Compound; Symmetry; Theory; Remark; Result
Sn2MnMgNi4; P4/mmm; DFT-PBEsol; another spin order may be lower; total magnetization 3.97 μB per formula unit
ScFe6Sn6; P6/mmm; DFT-r2SCAN; -; net magnetic moment 0.00 μB/formula unit
Ti10Sn3Bi3; P-62m; DFT-r2SCAN; -; net magnetic moment 2.66 μB per formula unit
Ni2PtFe9; P4/mmm; DFT-PBEsol; another spin order may be lower; net magnetisation per formula unit 25.27 Bohr magnetons
NiMg2Sc2; I4/mmm; DFT-r2SCAN; -; magnetic moment 0.00 μB per formula unit
BiSnPt; P2/m; DFT-r2SCAN; -; total spin moment per formula unit 0.00 μB
CrO3; Ama2; DFT-r2SCAN; -; net magnetic moment 0.00 μB/formula unit
InTl3Sb2Te2Se4; C2/m; DFT-r2SCAN; -; magnetic moment 0.00 μB per formula unit
CoCdRbF5; Imma; PBE+U; -; magnetic moment 0.00 μB per formula unit
FeCaO2; C2/m; DFT-HSE06; other calculations of this phase find no net moment; magnetic moment per formula unit 4.0 μB
kesterite Ag2ZnGeS4; I-4; DFT-r2SCAN; -; total spin moment per formula unit 0.00 μB
CaAu3Si; P4/nmm; DFT-r2SCAN; -; magnetic moment per formula unit 0.00 μB